DFT results

DFT (PBE) gives Sr$_2$NF (R$\bar{3}$m) a conventional cell volume (hexagonal axes) of 232.8 Å³, a number of formula units Z of 3 and a volume per atom of 19.40 Å³.